Simulation summary

C6H8N2OS (P21/c) | r²SCAN+rVV10 | field gradient Vzz (O) -14.8 ×10²¹ V/m² | field gradient's asymmetry (O) 0.09 | quadrupole coupling size (O) 9.14 MHz | highest NQR line (O) 2.74 MHz | field gradient Vzz (S) 20.4 ×10²¹ V/m² | field gradient's asymmetry (S) 0.66
orthorhombic WRh6Zn5 (Cmmm) | DFT (r2SCAN) | field gradient Vzz (W) -1.36 ×10²¹ V/m² | field gradient's asymmetry (W) 0.72
rhombohedral KLi2ScCl6 (R3) | DFT (r2SCAN) | field gradient Vzz (K) 0.91 ×10²¹ V/m² | field gradient's asymmetry (K) 0.00 | quadrupole coupling size (K) 1.33 MHz | highest NQR line (K) 0.667 MHz | field gradient Vzz (Sc) -0.048 ×10²¹ V/m² | field gradient's asymmetry (Sc) 0.00
orthorhombic FrAgPaSe3 (Cmcm) | r²SCAN+rVV10 | field gradient Vzz (Fr) 15.4 ×10²¹ V/m² | field gradient's asymmetry (Fr) 0.20 | field gradient Vzz (Ag) -2.71 ×10²¹ V/m² | field gradient's asymmetry (Ag) 0.54